## V$_2$O$_5$ (divanadium pentoxide) (space group Pnma), O vacancy (Vac$_{\mathrm{O}}$), Wyckoff position 4c at (0.29, 0.25, 0.88)
DD-RSH-CAM results
remark: further charges may be stable
ε(2+/+) − E$_v$: 2.57 eV
E$_c$ − ε(2+/+): 2.36 eV

## Be$_2$C (diberyllium carbide) (space group Fm$\bar{3}$m), Li incorporated on the Be sublattice (Li$_{\mathrm{Be}}$)
DD-RSH-CAM results
ε(0/-) − E$_v$: 0.05 eV
E$_c$ − ε(0/-): 2.02 eV

## ZnBeSe2 (space group I-42d), V on Zn's site
r2SCAN with HSE06 band edges results
ε(+/0) − E$_v$: 1.47 eV
E$_c$ − ε(+/0): 2.14 eV
ε(0/-) − E$_v$: 3.17 eV
E$_c$ − ε(0/-): 0.44 eV
ε(-/2-) − E$_v$: 3.56 eV
E$_c$ − ε(-/2-): 0.05 eV

## NaKS (space group Pnma), N incorporated on the S sublattice (N$_{\mathrm{S}}$)
hybrid DFT (HSE06) results
ε(2+/+) − E$_v$: 0.95 eV
E$_c$ − ε(2+/+): 2.66 eV
ε(+/0) − E$_v$: 1.32 eV
E$_c$ − ε(+/0): 2.29 eV
ε(0/-) − E$_v$: 2.91 eV
E$_c$ − ε(0/-): 0.71 eV